First-principles data

[r2SCAN meta-GGA] Cd3 Hg1 Pb2 Se2 Te4 in Cm, #8: cell volume V (24 atoms) = 801.9 Å³, volume per atom = 33.41 Å³
[HISS] ZrCuAl5 in P4/mmm: cell volume V (7 atoms) = 116.6 Å³
[HSE06 hybrid DFT] TiTaAu in P4/nmm: cell volume V = 103.3 Å³, number of formula units Z = 2
[SevenNet-l3i5 (machine-learned potential)] As1 Ga3 In1 P1 Sb2 in Cm, #8: cell volume V = 434.5 Å³, number of atoms in the cell = 16
[r2SCAN+rVV10] Cd1 O8 Th1 V2 in I-4m2, #119: cell volume V (Z = 2) = 332.4 Å³
[HSE06 hybrid DFT] Ba1 Ge2 Pb1 Ru1 in I4mm, #107: cell volume V = 236.2 Å³, number of formula units Z = 2
[PET-MAD-S 1.6 (machine-learned potential)] Cd4Sn2Se3S5 in Pm: cell volume V = 390.7 Å³, number of formula units Z = 1, volume per atom = 27.90 Å³
[r2SCAN meta-GGA] Co3 Ir1 S8 Zn2 in R-3m, #166: cell volume V (hexagonal axes, 42 atoms) = 682.9 Å³
[HSE06 hybrid DFT] Ac3 Ag1 S7 Sn1 in P21, #4: cell volume V = 637.4 Å³, number of atoms in the cell = 24, volume per atom = 26.56 Å³
[HSE06 hybrid DFT] Ag1 Au4 Ca2 In6 Y4 Zn1 in Imm2, #44: cell volume V (Z = 2) = 830.2 Å³
[PET-OMAD-S (machine-learned potential)] Ge1 Si4 Sn1 in P3m1, #156: cell volume V = 271.0 Å³, number of formula units Z = 2
[GGA-PBEsol] Ta3WAs4 in C2: cell volume V (16 atoms) = 267.4 Å³, volume per atom = 16.71 Å³
[SCAN] Al1 Cu1 Pt2 in Cmmm, #65: cell volume V = 107.0 Å³, number of formula units Z = 2
[r2SCAN meta-GGA] Ir1 Mg8 Pd2 in Immm, #71: cell volume V (22 atoms) = 396.4 Å³
[MACE-MPA-0 (machine-learned potential)] Cd1 Hg1 S4 Zn2 in I-42m, #121: cell volume V (16 atoms) = 371.5 Å³
[MACE-MPA-0 (machine-learned potential)] Ge3 O8 Si1 in P3, #143: cell volume V = 213.3 Å³, number of atoms in the cell = 12
[rev-vdW-DF2] Mo2 S1 Se2 Te1 in P3m1, #156: cell volume V = 125.5 Å³, number of atoms in the cell = 6
[r2SCAN meta-GGA] Ga2 Zn1 Zr2 in Fdd2, #43: cell volume V (40 atoms) = 714.4 Å³
[r2SCAN+U] Na2MnF4 in Pbam: cell volume V (Z = 2) = 176.7 Å³, volume per atom = 12.62 Å³
[PET-OMat-S (machine-learned potential)] Cl1 Na1 S1 Sr1 in R3m, #160: cell volume V (hexagonal axes, Z = 3) = 324.0 Å³
[SevenNet-0 (machine-learned potential)] Ca1 O6 Sr1 Ti2 in Imm2, #44: cell volume V (20 atoms) = 238.7 Å³, volume per atom = 11.93 Å³
[r2SCAN meta-GGA] C4 Cr1 Ti4 in I4/m, #87: cell volume V (Z = 2) = 198.0 Å³, volume per atom = 11.00 Å³
[SevenNet-l3i5 (machine-learned potential)] La2 O6 Ti1 Y1 in P3m1, #156: cell volume V = 143.6 Å³, number of formula units Z = 1
[r2SCAN+rVV10] Be1 Ga2 Te4 in I-4, #82: cell volume V = 396.5 Å³, number of formula units Z = 2